## orthorhombic CsHoCoSe3 [Cmcm]
r2SCAN+rVV10 results
non-4f contribution to the total magnetic moment: 0.00 μB per formula unit

## Rb2SnTe5 [I4/mcm], (110) surface, ending in half a plane of Rb over Te, from the bulk band edges
r2SCAN+rVV10 results
surface electron affinity: 2.21 eV

## A15 V3Ge [Pm-3n]
AM05 results
E_form: -0.40 eV atom⁻¹
measured: formation enthalpy -141.2 kJ/mol (cubic, 298 K)

## cubic Dy3PbC [Pm-3m]
r²SCAN results
V_zz(Pb): 0.00 ×10²¹ V/m²
V_zz(C): 0.00 ×10²¹ V/m²

## CoNb2O6 [C2/m]
r2SCAN+U results
energy above the convex hull: 63 meV/atom
D_calc: 5.12 g/cm^3
measured: CoNb2O6 (Pbcn): density 5.56 g/cm³

## tetragonal Nb3Te2 [I4/mmm]
PBEsol + SOC results
electron-phonon resistivity at 300 K: 30.0 μΩ-cm

## BaSrSn2Se4 [P2/m]
r2SCAN+rVV10 results
elastic stiffness C44: 40.2 GPa
elastic stiffness C55: 40.4 GPa
elastic stiffness C66: 27.1 GPa
elastic stiffness C15: -16.7 GPa
elastic stiffness C25: 17.0 GPa
elastic stiffness C35: 0.1 GPa

## tetragonal BaCaSnBr6 [P42nm]
r2SCAN+rVV10 results
E_form: -1.81 eV atom⁻¹

## Fe5Al3 [Im-3m], -1% biaxial strain in the (001) plane
GGA-PBEsol results
density of states N(E) averaged over approximately E_F ± 0.2 eV: 0.951 states/eV per atom
spin polarization ratio near the Fermi energy: -43.42 %
maximum atom-resolved spin moment: 2.112 Bohr magnetons
E_MAE (easy axis > 0): -0.009 meV/atom
magnetocrystalline anisotropy energy density (positive for an easy axis): -0.126 MJ/m³
orbital contribution to the magnetic moment of the most magnetic element: 0.031 Bohr magnetons

## cubic Zn2Ti3O8, temp. 600 K
r²SCAN results
third-order force as a percentage of the second-order force for classical thermal displacements: 22
four-phonon percentage of the total scattering rate of heat-carrying phonons: 14
percentage contribution of tunneling to thermal conductivity: 22

## LaYRh4 [F-43m]
r²SCAN results
unscreened intraband plasma energy: 3.42 eV
lowest plasmon frequency: 10.22 eV
quasi-static Q_LSPR (−ε_1/ε_2) at 633 nm: 0.48
solar energy absorption of an opaque layer: 35 %
visible light transmittance of a 10 nm film: 22 %
average imaginary part of the interband relative permittivity (800–2500 nm): 59

## RuIrO4 [Cmmm]
HSE results
lowest optical phonon frequency at Γ (imaginary shown as negative): 210.9 cm-1

## orthorhombic Rb2CuVS4 [Fddd]
r2SCAN+rVV10 results
conduction-band density-of-states effective mass: 5.0 m₀
N_c at 300 K: 2.8e+20 per cm³
energy separation between the two lowest conduction bands: 0.00 eV
effective mass of holes: 2.2 m₀
m*_DOS,h: 6.1 m₀
valence-band effective DOS at 300 K: 3.8e+20 per cm³

## rhombohedral HgCdTe2 [R3m], electron transport
HSE06 + SOC results
Seebeck coefficient S at T = 600 K and doping concentration 1e+18 cm⁻³: -189 μV/K
Seebeck coefficient S at T = 600 K and doping concentration 1e+19 cm⁻³: -78 μV/K

## Ba2CdS3 [Pnma]
r2SCAN+rVV10 results
electron effective mass along b: 0.35 m₀
effective electron mass in the a direction: 0.58 m₀
m_e* along c: 0.92 m₀

## Cm2Sb [I4/mmm]
r2SCAN+rVV10 results
Bader basin volume averaged over Cm sites: 25.4 Å^3
average Bader volume of Sb: 36.9 Å^3